{"formula": "C8H17B10NO", "sg": "P21", "xc": "r2SCAN+rVV10", "elastic constant (C46) [GPa]": -0.8}
{"formula": "CrBi3Se6", "sg": "P21/m", "xc": "r2SCAN+rVV10", "elastic constant (C11) [GPa]": 60.0, "elastic constant (C12) [GPa]": 26.0, "elastic constant (C13) [GPa]": 20.8, "elastic constant (C22) [GPa]": 92.9, "elastic constant (C23) [GPa]": 23.2, "elastic constant (C33) [GPa]": 51.6}
{"formula": "Ca2FeB2O6", "sg": "P-1", "xc": "r2SCAN+U", "elastic constant (C45) [GPa]": 10.7, "elastic constant (C46) [GPa]": 6.8, "elastic constant (C56) [GPa]": 5.0}
{"formula": "double perovskite TaInSr2O6", "xc": "r²SCAN", "elastic constant (C46) [GPa]": 1.8}
{"formula": "Mo4Nb5Hf", "sg": "P4/mmm", "xc": "r²SCAN", "elastic constant (C11) [GPa]": 333, "elastic constant (C12) [GPa]": 129, "elastic constant (C13) [GPa]": 128, "elastic constant (C33) [GPa]": 303, "elastic constant (C44) [GPa]": 37.5, "elastic constant (C66) [GPa]": 34.4}
{"formula": "Ga3V4Zr2N3", "sg": "C2/c", "xc": "r²SCAN", "elastic constant (C11) [GPa]": 300, "elastic constant (C12) [GPa]": 62.4, "elastic constant (C13) [GPa]": 77.8, "elastic constant (C22) [GPa]": 301, "elastic constant (C23) [GPa]": 88.2, "elastic constant (C33) [GPa]": 304}
{"formula": "Cu3V2F12·12H2O", "sg": "P-1", "xc": "r2SCAN+U", "elastic constant (C24) [GPa]": -1.8, "elastic constant (C25) [GPa]": -1.2, "elastic constant (C26) [GPa]": -4.1, "elastic constant (C34) [GPa]": 4.7, "elastic constant (C35) [GPa]": 7.4, "elastic constant (C36) [GPa]": -5.3}
{"formula": "Al2Ag3Zr2", "sg": "Cmmm", "xc": "r²SCAN", "elastic constant (C11) [GPa]": 166, "elastic constant (C12) [GPa]": 77.7, "elastic constant (C13) [GPa]": 84.9, "elastic constant (C22) [GPa]": 181, "elastic constant (C23) [GPa]": 62.2, "elastic constant (C33) [GPa]": 143}
{"formula": "WMnRuAl", "sg": "F-43m", "xc": "r²SCAN", "elastic constant (C11) [GPa]": 465, "elastic constant (C12) [GPa]": 175, "elastic constant (C44) [GPa]": 147}
{"formula": "CuP4S3I", "sg": "Cmce", "xc": "r2SCAN+rVV10", "elastic constant (C11) [GPa]": 23.5, "elastic constant (C12) [GPa]": 13.3, "elastic constant (C13) [GPa]": 11.0, "elastic constant (C22) [GPa]": 27.3, "elastic constant (C23) [GPa]": 7.4, "elastic constant (C33) [GPa]": 23.5}
{"formula": "KC6O3NH2Cl2", "sg": "P-1", "xc": "r2SCAN+rVV10", "elastic constant (C24) [GPa]": -3.1, "elastic constant (C25) [GPa]": -1.1, "elastic constant (C26) [GPa]": 6.2, "elastic constant (C34) [GPa]": -6.3, "elastic constant (C35) [GPa]": -1.3, "elastic constant (C36) [GPa]": 3.2}
{"formula": "C4H9NOS2", "sg": "P-1", "xc": "r2SCAN+rVV10", "elastic constant (C45) [GPa]": -2.4, "elastic constant (C46) [GPa]": 2.2, "elastic constant (C56) [GPa]": -1.7}
{"formula": "ZnCu2Y2", "sg": "Immm", "xc": "r²SCAN", "elastic constant (C44) [GPa]": 22.0, "elastic constant (C55) [GPa]": 28.2, "elastic constant (C66) [GPa]": 52.7}
{"formula": "Ti5CuGa3", "sg": "P63/mcm", "xc": "r²SCAN", "elastic constant (C11) [GPa]": 250, "elastic constant (C12) [GPa]": 93.3, "elastic constant (C13) [GPa]": 46.0, "elastic constant (C33) [GPa]": 251, "elastic constant (C44) [GPa]": 63.7}
{"formula": "PdLa3N", "sg": "Pnma", "xc": "r²SCAN", "elastic constant (C44) [GPa]": 14.9, "elastic constant (C55) [GPa]": 22.9, "elastic constant (C66) [GPa]": 22.0}
{"formula": "PtSeCl", "sg": "P42/mmc", "xc": "r²SCAN", "elastic constant (C11) [GPa]": 74.1, "elastic constant (C12) [GPa]": 11.8, "elastic constant (C13) [GPa]": 13.9, "elastic constant (C33) [GPa]": 110, "elastic constant (C44) [GPa]": 13.7, "elastic constant (C66) [GPa]": 9.5}
{"formula": "TiAg2CaS4", "sg": "I-42m", "xc": "r²SCAN", "elastic constant (C11) [GPa]": 75.2, "elastic constant (C12) [GPa]": 56.9, "elastic constant (C13) [GPa]": 48.2, "elastic constant (C33) [GPa]": 48.1, "elastic constant (C44) [GPa]": 12.4, "elastic constant (C66) [GPa]": 6.6}
{"formula": "ZrCu2BaS4", "sg": "I222", "xc": "r²SCAN", "elastic constant (C11) [GPa]": 83.9, "elastic constant (C12) [GPa]": 25.3, "elastic constant (C13) [GPa]": 22.4, "elastic constant (C22) [GPa]": 44.4, "elastic constant (C23) [GPa]": 17.6, "elastic constant (C33) [GPa]": 58.4}
{"formula": "CeLa2Cs2Se6", "sg": "C2/m", "xc": "r2SCAN+rVV10", "elastic constant (C46) [GPa]": 5.1}
{"formula": "Cu2Ba3O5", "sg": "Immm", "xc": "r²SCAN", "elastic constant (C11) [GPa]": 150, "elastic constant (C12) [GPa]": 61.7, "elastic constant (C13) [GPa]": 62.1, "elastic constant (C22) [GPa]": 161, "elastic constant (C23) [GPa]": 73.4, "elastic constant (C33) [GPa]": 176}
{"formula": "Bi2MnEr6", "sg": "P-62m", "xc": "r2SCAN+rVV10", "elastic constant (C11) [GPa]": 110, "elastic constant (C12) [GPa]": 44.6, "elastic constant (C13) [GPa]": 41.5, "elastic constant (C33) [GPa]": 80.4, "elastic constant (C44) [GPa]": 48.0}
{"formula": "TaNb12Sn3", "sg": "Pmmm", "xc": "r²SCAN", "elastic constant (C11) [GPa]": 285, "elastic constant (C12) [GPa]": 111, "elastic constant (C13) [GPa]": 122, "elastic constant (C22) [GPa]": 283, "elastic constant (C23) [GPa]": 125, "elastic constant (C33) [GPa]": 282}
{"formula": "MgBaH4", "sg": "Cmcm", "xc": "r²SCAN", "elastic constant (C11) [GPa]": 79.7, "elastic constant (C12) [GPa]": 4.3, "elastic constant (C13) [GPa]": 31.7, "elastic constant (C22) [GPa]": 81.5, "elastic constant (C23) [GPa]": 6.2, "elastic constant (C33) [GPa]": 95.1}
{"formula": "CaPd4ZnSn2", "sg": "R-3m", "xc": "r²SCAN", "elastic constant (C11) [GPa]": 176, "elastic constant (C12) [GPa]": 100, "elastic constant (C13) [GPa]": 59.9, "elastic constant (C33) [GPa]": 56.4, "elastic constant (C44) [GPa]": 29.1, "elastic constant (C14) [GPa]": -10.0}
{"formula": "Sn4Al2La3", "sg": "C2/m", "xc": "r²SCAN", "elastic constant (C11) [GPa]": 87.4, "elastic constant (C12) [GPa]": 58.2, "elastic constant (C13) [GPa]": 22.4, "elastic constant (C22) [GPa]": 93.0, "elastic constant (C23) [GPa]": 49.4, "elastic constant (C33) [GPa]": 96.5}
{"formula": "AlGa3N4", "sg": "P-43m", "xc": "r²SCAN", "elastic constant (C11) [GPa]": 291, "elastic constant (C12) [GPa]": 156, "elastic constant (C44) [GPa]": 168}
{"formula": "C7H10B2O5", "sg": "P-1", "xc": "r2SCAN+rVV10", "elastic constant (C45) [GPa]": 6.0, "elastic constant (C46) [GPa]": 4.1, "elastic constant (C56) [GPa]": 5.5}
{"formula": "PrAs2", "sg": "P21/c", "xc": "r²SCAN", "elastic constant (C44) [GPa]": 45.4, "elastic constant (C55) [GPa]": 50.9, "elastic constant (C66) [GPa]": 49.9, "elastic constant (C15) [GPa]": -3.4, "elastic constant (C25) [GPa]": -6.8, "elastic constant (C35) [GPa]": 8.2}
{"formula": "P4O7S", "sg": "P-1", "xc": "r2SCAN+rVV10", "elastic constant (C44) [GPa]": 11.7, "elastic constant (C55) [GPa]": 6.2, "elastic constant (C66) [GPa]": 7.6, "elastic constant (C14) [GPa]": 1.3, "elastic constant (C15) [GPa]": 1.8, "elastic constant (C16) [GPa]": 1.2}
{"formula": "Y2Rh2Al", "sg": "Immm", "xc": "r²SCAN", "elastic constant (C44) [GPa]": 15.3, "elastic constant (C55) [GPa]": 29.0, "elastic constant (C66) [GPa]": 50.6}
{"formula": "UCsO3Br", "sg": "P21/m", "xc": "r2SCAN+rVV10", "elastic constant (C44) [GPa]": 18.2, "elastic constant (C55) [GPa]": 6.6, "elastic constant (C66) [GPa]": 21.6, "elastic constant (C15) [GPa]": -0.9, "elastic constant (C25) [GPa]": 3.7, "elastic constant (C35) [GPa]": -0.1}
{"formula": "Al2Ba3F12", "sg": "Pnnm", "xc": "r²SCAN", "elastic constant (C11) [GPa]": 116, "elastic constant (C12) [GPa]": 36.2, "elastic constant (C13) [GPa]": 33.0, "elastic constant (C22) [GPa]": 115, "elastic constant (C23) [GPa]": 44.9, "elastic constant (C33) [GPa]": 134}